PBEsol gives ordered Ga0.5Al0.5P (space group R3m) an entropy at 298.15 K of 48.18 J/(mol K).
PET-OMAD-S (machine-learned potential) gives ScYAs2 (space group R-3m) an entropy at 298.15 K of 127.88 J/(mol K).
r²SCAN gives Fe3TiSi2 (space group P-3m1) (remark: doubtful: differences from other cells or methods may come from unequal k-meshes, smearings or other settings) an entropy at 298.15 K of 109.92 J/(mol K).
PBEsol gives Ga2CaAs2 (space group R-3m) an entropy at 298.15 K of 173.30 J/(mol K).
r²SCAN gives V2MoRu (space group P4/mmm) an entropy at 298.15 K of 104.44 J/(mol K).
PET-OMAD-S (machine-learned potential) gives Sr3Se2Te (space group P-3m1) an entropy at 298.15 K of 256.50 J/(mol K).
PBEsol gives GaB2NAs2 (space group P3m1) an entropy at 298.15 K of 100.56 J/(mol K).
PBEsol predicts that trigonal BaSi2 (space group P-3m1) has an entropy at 298.15 K of 95.85 J/(mol K).